Computed values

According to r2SCAN meta-GGA, CaZn2Ge2 (space group I4/mmm) has a cell volume V (Z = 2) of 191.8 Å³.

According to DFT (PBE), CaHfN2 (space group R-3m) has a cell volume V (hexagonal axes, Z = 3) of 158.0 Å³.

At the PET-OMAD-S (machine-learned potential) level, V₂NbN₃ (space group P-6, No. 174) shows a cell volume V (Z = 1) of 59.52 Å³.

At the LAK level, Rb₂PoBr₆ (space group I4/m, No. 87) shows a cell volume V (Z = 2) of 652.5 Å³.

According to HSE06 hybrid DFT, Ag₃BO₃ (space group R-3c, No. 167) has a cell volume V (hexagonal axes, Z = 12) of 1186 Å³.

According to DFT (PBE), Na₂Cu₂TiS₄ (space group Cm, No. 8) has a cell volume V (Z = 2) of 376.4 Å³ and a volume per atom of 20.91 Å³.

According to PET-OMat-S (machine-learned potential), B2 RuSi has a cell volume V (Z = 1) of 25.31 Å³.

At the PET-OMat-S (machine-learned potential) level, ScGaN₂ (space group P3m1, No. 156) shows a cell volume V of 52.92 Å³ and a number of formula units Z of 1.

At the r2SCAN meta-GGA level, BaPdCl₆ (space group R-3, No. 148) shows a cell volume V (hexagonal axes, Z = 3) of 603.6 Å³.

According to r2SCAN meta-GGA, defect chalcopyrite HgIn₂Te₄ has a cell volume V (14 atoms) of 507.5 Å³.

According to PBEsol+D3(BJ), rhombohedral Sb has a cell volume V (hexagonal axes) of 168.3 Å³, a number of atoms in the cell of 6 and a volume per atom of 28.05 Å³.

According to r2SCAN+rVV10, Sc₆CuAuAl₄ (space group I4/mmm, No. 139) has a cell volume V (Z = 2) of 451.3 Å³.